Co3Ni2AgAl15 (No. 8) / MACE-MPA-0 (machine-learned potential) / conventional cell volume 608.9 Å³ / number of formula units Z 2